Calculated properties

- BeZnCd4Te6 [Cm]: HSE wavenumber of the lowest-lying optical phonon at the Brillouin zone centre (negative if imaginary) 35.50 cm⁻¹
- Ca2Co4B4ON [Cmmm], -2.4% uniaxial strain along [100]: CHGNet 0.3.0 (machine-learned potential) wavenumber of the lowest-lying optical phonon at the Brillouin zone centre (negative if imaginary) -82.47 cm⁻¹
- In2ZrF6 [P-3m1], -3.6% biaxial strain in the (0001) plane: rVV10 wavenumber of the lowest-lying optical phonon at the Brillouin zone centre (negative if imaginary) 15.06 cm⁻¹
- Ga5Al3Te3Se5 [P3m1]: MACE-MPA-0+D3(BJ) (machine-learned potential) wavenumber of the lowest-lying optical phonon at the Brillouin zone centre (negative if imaginary) 15.06 cm⁻¹
- NaLa2InTe4 [P2/m]: r²SCAN wavenumber of the lowest-lying optical phonon at the Brillouin zone centre (negative if imaginary) 39.44 cm⁻¹
- Rh3NiGa2 [P2/m], on the lattice of Rh3PtGa2: SevenNet-l3i5 (machine-learned potential) wavenumber of the lowest-lying optical phonon at the Brillouin zone centre (negative if imaginary) 64.20 cm⁻¹
- Pb2HgSnTe4 [P4mm]: DFT-LDA wavenumber of the lowest-lying optical phonon at the Brillouin zone centre (negative if imaginary) 11.65 cm⁻¹
- Al3As2Sb [P6_3mc]: r²SCAN wavenumber of the lowest-lying optical phonon at the Brillouin zone centre (negative if imaginary) 38.30 cm⁻¹, directionally averaged lattice thermal conductivity κ_L at 300 K 41.88 W/m·K, 300 K lattice thermal conductivity (LTC) transverse to the c axis 49.60 W/m·K, phonon thermal conductivity along the c-axis at 300 K 26.46 W/m·K, isotopically pure lattice thermal conductivity κ_pure at 300 K, averaged over x, y and z 42.57 W/m·K
- TiHfCN [I-4m2]: GGA-PBEsol wavenumber of the lowest-lying optical phonon at the Brillouin zone centre (negative if imaginary) 167.5 cm⁻¹, phonon-limited basal-plane resistivity at 300 K 16.15 μΩ cm, phonon-limited resistivity along the c axis at 300 K 25.12 μΩ cm, λ_ep 0.448, mean free path of electrons at 300 K 6.561 nm
- beta-diarsenic tritelluride, -3% uniaxial strain along [0001]: r²SCAN+D3(BJ) wavenumber of the lowest-lying optical phonon at the Brillouin zone centre (negative if imaginary) -38.72 cm⁻¹
- TiRuCoGa [F-43m], at 8 GPa: DFT-LDA wavenumber of the lowest-lying optical phonon at the Brillouin zone centre (negative if imaginary) 253.6 cm⁻¹
- L12-ordered Au3Cu: r²SCAN wavenumber of the lowest-lying optical phonon at the Brillouin zone centre (negative if imaginary) 79.80 cm⁻¹, λ_ep 0.237, mean free path of electrons at 300 K 22.31 nm
- RbLiWO4 [I-4], -3.6% uniaxial strain along [001]: r²SCAN wavenumber of the lowest-lying optical phonon at the Brillouin zone centre (negative if imaginary) 80.28 cm⁻¹
- Zr2Cr3Ir [R-3m], on the lattice of Zr2V3Ir: SevenNet-l3i5 (machine-learned potential) wavenumber of the lowest-lying optical phonon at the Brillouin zone centre (negative if imaginary) 73.95 cm⁻¹
- HfRuIrSi2 [I-4m2]: GGA-PBEsol wavenumber of the lowest-lying optical phonon at the Brillouin zone centre (negative if imaginary) 73.72 cm⁻¹
- Sn4SiGe3 [Cm], +0.5% uniaxial strain along [001]: r²SCAN wavenumber of the lowest-lying optical phonon at the Brillouin zone centre (negative if imaginary) 41.54 cm⁻¹
- Ba2La2AsP [Imma]: GGA-PBEsol wavenumber of the lowest-lying optical phonon at the Brillouin zone centre (negative if imaginary) -69.89 cm⁻¹
- Li2Mg2InGaO6 [C2]: GGA-PBEsol wavenumber of the lowest-lying optical phonon at the Brillouin zone centre (negative if imaginary) 159.9 cm⁻¹
- Pb4CdS3Se2 [I4mm]: PET-OMat-S (machine-learned potential) wavenumber of the lowest-lying optical phonon at the Brillouin zone centre (negative if imaginary) -28.70 cm⁻¹
- Fe3PdP [Pm-3m]: HSE12 wavenumber of the lowest-lying optical phonon at the Brillouin zone centre (negative if imaginary) -31.51 cm⁻¹
- Ag3Ba2SrAsSb2 [Amm2]: PET-OMat-S (machine-learned potential) wavenumber of the lowest-lying optical phonon at the Brillouin zone centre (negative if imaginary) -43.20 cm⁻¹
- WCoNiCu [Pmmm]: SevenNet-0 (machine-learned potential) (remark: doubtful: it relaxed to a cell whose proportions differ from the given one's by over 8%) wavenumber of the lowest-lying optical phonon at the Brillouin zone centre (negative if imaginary) 101.1 cm⁻¹
- ZrPt2S3Se3 [P3m1]: rVV10 wavenumber of the lowest-lying optical phonon at the Brillouin zone centre (negative if imaginary) 27.17 cm⁻¹
- MgZnCdO3 [P1]: r²SCAN wavenumber of the lowest-lying optical phonon at the Brillouin zone centre (negative if imaginary) 70.57 cm⁻¹, orientationally averaged electronic relative permittivity ε_r,∞ 4.113, static refractive index n(0) averaged over directions 2.028
- copper aluminum selenide [Pm], at 0.5 GPa: DFT-LDA wavenumber of the lowest-lying optical phonon at the Brillouin zone centre (negative if imaginary) 58.37 cm⁻¹
- ZrZnGa2 [P4/mmm]: MACE-MPA-0 (machine-learned potential) wavenumber of the lowest-lying optical phonon at the Brillouin zone centre (negative if imaginary) 107.6 cm⁻¹
- Cd5MgS4Se2 [P-3m1]: PET-OMAD-S (machine-learned potential) wavenumber of the lowest-lying optical phonon at the Brillouin zone centre (negative if imaginary) 41.14 cm⁻¹
- Ga7Sb5As2 [R3m], at 1 GPa: GGA-PBEsol wavenumber of the lowest-lying optical phonon at the Brillouin zone centre (negative if imaginary) 27.08 cm⁻¹
- Zr2S3Se [Pm]: rVV10 wavenumber of the lowest-lying optical phonon at the Brillouin zone centre (negative if imaginary) 64.03 cm⁻¹
- CdTlSbTe [R3m]: PET-OMat-S (machine-learned potential) wavenumber of the lowest-lying optical phonon at the Brillouin zone centre (negative if imaginary) 20.99 cm⁻¹
- HfVW2 [F-43m]: PET-OMAD-S (machine-learned potential) wavenumber of the lowest-lying optical phonon at the Brillouin zone centre (negative if imaginary) 144.3 cm⁻¹
- CaAuF5 [P-1]: GGA-PBEsol wavenumber of the lowest-lying optical phonon at the Brillouin zone centre (negative if imaginary) 65.98 cm⁻¹, orientationally averaged electronic relative permittivity ε_r,∞ 2.320, static refractive index n(0) averaged over directions 1.523